Computed values

At the r2SCAN level, CrScS3 (R-3) shows a modulus of elasticity in shear of 48.6 GPa, a Young's modulus of elasticity of 124 GPa, a Poisson ratio of 0.28, a density ρ of 3.36 g/cm³, a hydrostatic bulk modulus of 93.7 GPa and a universal anisotropy factor AU of 0.27.
According to r2SCAN+rVV10, BiBr3 (C2/m) has a modulus of elasticity in shear of 6.2 GPa, a Young's modulus of elasticity of 15.7 GPa, a Poisson ratio of 0.28, a density ρ of 5.28 g/cm³, a hydrostatic bulk modulus of 11.6 GPa and a universal anisotropy factor AU of 0.20. In experiments on BiBr3 (P21/c), the density is 5720 kg/m³ (298 K).